Q: What does r2SCAN with HSE06 band edges give for a Cl-on-O substitution in delafossite AgScO2 (space group R-3m) (equilibrated with the crystal's decomposition phases) (remark: further charges may be stable)?
A: The formation energy with Fermi level at valence band top (charge -1) is 7.33 eV.

Task: estimate the r2SCAN with HSE06 band edges result for a vacant Al site in ScAlCO (space group P6_3mc) (growth conditions most conducive to defect formation) (remark: further charges may be stable).
Answer: formation energy with Fermi level at valence band top (charge +3) 2.45 eV, formation energy with Fermi level at valence band top (charge +2) 3.56 eV, formation energy with Fermi level at valence band top (charge +1) 4.43 eV, formation energy with Fermi level at valence band top (charge 0) 5.88 eV, formation energy with Fermi level at valence band top (charge -1) 6.34 eV and formation energy with Fermi level at valence band top (charge -2) 7.32 eV

Task: estimate the r2SCAN with HSE06 band edges result for a N-on-O substitution in WSb2O6 (space group P-1) (Wyckoff position 2i (0.02, 0.74, 0.94), at the chemical potential limit that most favours the defect).
Answer: formation energy with Fermi level at valence band top (charge +3) 0.85 eV, formation energy with Fermi level at valence band top (charge +2) 1.22 eV and formation energy with Fermi level at valence band top (charge -1) 3.73 eV

Q: What does r2SCAN with HSE06 band edges give for Tb on Sn's site in SnNb2O6 (space group C2/c) (in the growth that favours it most) (remark: further charges may be stable)?
A: The formation energy with Fermi level at valence band top (charge +1) is -0.65 eV.

Task: estimate the r2SCAN with HSE06 band edges result for a Sb-on-Ge substitution in Y4GeO8 (space group Pnma) (growth conditions most conducive to defect formation).
Answer: formation energy with Fermi level at valence band top (charge -1) 4.05 eV

Task: estimate the r2SCAN with HSE06 band edges result for a Ni-on-Zr substitution in monoclinic ZrO2 (growth conditions most conducive to defect formation).
Answer: formation energy with Fermi level at valence band top (charge -4) 16.59 eV

Q: What does r2SCAN+rVV10 with HSE06 band edges give for a vacant Te site in GaGeTe (space group R-3m) (growth conditions most conducive to defect formation)?
A: The formation energy with Fermi level at valence band top (charge +2) is 2.73 eV, the formation energy with Fermi level at valence band top (charge 0) is 1.89 eV, the formation energy with Fermi level at valence band top (charge -1) is 2.36 eV, the formation energy with Fermi level at valence band top (charge -2) is 2.89 eV and the formation energy with Fermi level at valence band top (charge -3) is 4.25 eV.

Task: estimate the r2SCAN with HSE06 band edges result for a Si-on-N substitution in orthorhombic Zr3N4 (4c site at fractional coordinates (0.01, 0.25, 0.77), chemical potentials from the compound's predicted decomposition products) (remark: further charges may be stable).
Answer: formation energy with Fermi level at valence band top (charge +3) 1.79 eV, formation energy with Fermi level at valence band top (charge +2) 3.76 eV, formation energy with Fermi level at valence band top (charge +1) 5.26 eV and formation energy with Fermi level at valence band top (charge 0) 7.25 eV